Simulation summary

When Ta2Se3 (P21/m) (+2.4% biaxial strain in the (100) plane, other dimensions held) is calculated with r2SCAN, the mean NN distance is 2.589 Å, the shortest Ta–neighbor distance in the first coordination shell is 2.519 Å and the first-shell Ta bond distance (max.) is 3.193 Å.